Simulation summary

Formula; Symmetry; Case; Theory; Remark; ΔE vs. ferromagnetic start [meV per Cr atom]
Ca2CrO4; No. 139; antiferromagnetic order between adjacent (001) planes; r²SCAN; doubtful: it includes the strain energy of another functional's geometry; -0.41